First-principles data

Task: estimate the SG4 result for orthorhombic BaCuLuSe3 in #63.
Answer: lowest zone-center optical phonon frequency (negative if imaginary) 44.52 1/cm

Task: estimate the GGA-PBEsol result for L12 TiPt3 in Pm-3m (on the lattice of HfPt3).
Answer: lowest zone-center optical phonon frequency (negative if imaginary) 86.13 1/cm

Q: What does r²SCAN+rVV10 give for 2H-CdI2 in P-3m1?
A: The lowest zone-center optical phonon frequency (negative if imaginary) is 57.26 1/cm, the κ_l,avg (300 K) is 1.029 W/m·K, the lattice contribution to the thermal conductivity normal to the c axis at room temperature is 1.306 W/m·K, the lattice thermal conductivity in the c direction at room temperature is 0.475 W/m·K and the κ_l,avg (300 K, no isotope scattering) is 1.030 W/m·K.

Task: estimate the GFN1-xTB (tight binding) result for tetragonal Al4As3P in #115.
Answer: lowest zone-center optical phonon frequency (negative if imaginary) 54.46 1/cm

Q: What does r2SCAN meta-GGA give for tetragonal Al2AsSb in #115 (-1.2% biaxial strain in the (001) plane)?
A: The lowest zone-center optical phonon frequency (negative if imaginary) is 84.60 1/cm, the κ_l,avg (300 K) is 54.57 W/m·K, the lattice contribution to the thermal conductivity normal to the c axis at room temperature is 56.49 W/m·K, the lattice thermal conductivity in the c direction at room temperature is 50.72 W/m·K and the κ_l,avg (300 K, no isotope scattering) is 55.93 W/m·K.

Task: estimate the rVV10 result for monoclinic S2Te in #5 (remark: doubtful: it relaxed to a cell whose proportions differ from the given one's by over 8%).
Answer: lowest zone-center optical phonon frequency (negative if imaginary) 133.4 1/cm

Task: estimate the HSE06 hybrid DFT result for Sc3HgGa2 in P4/mmm.
Answer: lowest zone-center optical phonon frequency (negative if imaginary) 69.16 1/cm

Task: estimate the SevenNet-l3i5 (machine-learned potential) result for tetragonal Mo4N4Zr in #87.
Answer: lowest zone-center optical phonon frequency (negative if imaginary) 46.15 1/cm